formula	space group	theory	result
rubidium lithium neptunium sulfide (Rb4LiNp3S8)	R-3m	r2SCAN+rVV10	theoretical band gap with spin-orbit coupling 0.06 eV
NaBaZrF7	Pnma	r2SCAN with spin–orbit coupling	valence spin splitting 0.00 meV; valence spin splitting coefficient α 0.00 eV Å; conduction spin splitting 0.00 meV; conduction spin splitting coefficient α 0.00 eV Å